Crystal; Method; Reuss lower bound on the bulk modulus at T = 300 K from GGA-PBEsol [GPa]; lab value
monoclinic Ga2O3; PBEsol, Reuss's bound at 300 K; 163.4; bulk modulus 185 GPa (β, single crystal)